Computed values

| Formula | Space group | Method | Volume of the conventional unit cell (16 atoms) [Å³] |
|---|---|---|---|
| SnBe2SiSb4 | #82 | MS1 | 422.6 |